{"compound": "Mo4W5", "space_group": "P-3m1, no. 164", "system": "shear strain of +4.5% between the [1-100] and [0001] directions", "method": "CHGNet 0.3.0 (machine-learned potential)", "total energy per atom referenced to zero strain [meV per atom]": 4.995, "shear stress [GPa]": 2.197}
{"compound": "HfRuRhGa", "space_group": "F-43m, no. 216", "system": "biaxial ε∥ = +1.5%, (001) plane", "method": "PET-OMat-S (machine-learned potential)", "total energy per atom referenced to zero strain [meV per atom]": 7.066, "average in-plane normal stress (+ tensile, − compressive) [GPa]": 4.856}
{"compound": "zinc-blende ZnSe", "system": "[001] axis strained uniaxially by -1.5%", "method": "GGA-PBEsol", "total energy per atom referenced to zero strain [meV per atom]": 0.763, "applied uniaxial stress (σ > 0 for tension) [GPa]": -0.716}
{"compound": "barium disulfide", "space_group": "I4/mcm, no. 140", "system": "biaxial ε∥ = +1%, (001) plane", "method": "vdW-DF2", "total energy per atom referenced to zero strain [meV per atom]": 1.503, "average in-plane normal stress (+ tensile, − compressive) [GPa]": 0.879}
{"compound": "InGa3N4", "space_group": "R3m, no. 160", "system": "shear strain of +1.5% between the [1-100] and [11-20] directions", "method": "GGA-PBEsol", "total energy per atom referenced to zero strain [meV per atom]": 0.851, "shear stress [GPa]": 1.470}
{"compound": "CaZrSiGeO7", "space_group": "P1", "system": "-1.6% biaxial strain in the (001) plane", "method": "SG4", "total energy per atom referenced to zero strain [meV per atom]": 4.730, "average in-plane normal stress (+ tensile, − compressive) [GPa]": -3.415}
{"compound": "cubic niobium(IV) carbide", "system": "biaxial ε∥ = +2%, (110) plane", "method": "GGA-PBEsol", "remark": "doubtful", "total energy per atom referenced to zero strain [meV per atom]": 16.86}
{"compound": "AgZn2InO4", "space_group": "I-42m, no. 121", "system": "[110] axis strained uniaxially by -3%", "method": "BEEF-vdW", "total energy per atom referenced to zero strain [meV per atom]": 3.254, "applied uniaxial stress (σ > 0 for tension) [GPa]": -2.241}